Simulation summary

## Al6CoNiRu (P3m1)
PET-OMat-S (machine-learned potential) results
unit-cell volume: 141.6 Å³
number of atoms in the cell: 9

## HfN3TiZr (P3m1)
DFT (r2SCAN) results
unit-cell volume: 66.43 Å³
number of formula units Z: 1

## Mo3Ta2V (P4/mmm)
DFT-PBEsol results
unit-cell volume (6 atoms): 93.44 Å³
volume per atom: 15.57 Å³

## AgK2LiS4Ti (P1)
MACE-MPA-0+D3(BJ) (machine-learned potential) results
unit-cell volume (18 atoms): 424.1 Å³

## NbRh4Ta3 (I4/mmm)
HSE12s results
unit-cell volume: 246.3 Å³
number of formula units Z: 2

## CaO6SrTa2 (Imm2)
DFT (LDA) results
unit-cell volume: 246.4 Å³
number of formula units Z: 2

## AuGe2PtZn2 (R3m)
PET-OMat-S (machine-learned potential) results
unit-cell volume (hexagonal axes, Z = 3): 338.0 Å³

## cubic double perovskite Ba2IrO6Y
DFT (r2SCAN) results
unit-cell volume (Z = 4): 583.6 Å³
volume per atom: 14.59 Å³

## GaGe2Sr (P-3m1)
DFT (r2SCAN) results
unit-cell volume: 192.3 Å³
number of atoms in the cell: 8
volume per atom: 24.04 Å³

## Nd5Se4 (R-3m)
DFT (r2SCAN) results
unit-cell volume (hexagonal axes, Z = 3): 768.4 Å³

## Ru7Sn3 (C2/m)
DFT (r2SCAN) results
unit-cell volume (20 atoms): 309.2 Å³

## CsTa3Te3 (P21/m)
rev-vdW-DF2 results
unit-cell volume: 428.7 Å³
number of formula units Z: 2
volume per atom: 30.62 Å³

## SrMnO2 (P3m1)
r2SCAN+U results
unit-cell volume: 62.52 Å³
number of formula units Z: 1

## BaF3Rb (R3c)
hybrid DFT (HSE06) results
unit-cell volume (hexagonal axes, Z = 6): 717.8 Å³
volume per atom: 23.93 Å³

## Cr5Mn (Cmmm)
DFT-PBEsol results
unit-cell volume (12 atoms): 132.0 Å³

## AlCu4Sc (F-43m)
PET-MAD-S 1.6 (machine-learned potential) results
unit-cell volume: 327.3 Å³
number of atoms in the cell: 24